Calculated properties

Task: estimate the DFT (r2SCAN) result for tetragonal Ge$_{2}$PtSrZn [No. 119].
Answer: reflectance (450 nm) 52 %, reflectance (550 nm) 43 %, reflectance (633 nm) 39 % and reflectance (650 nm) 38 %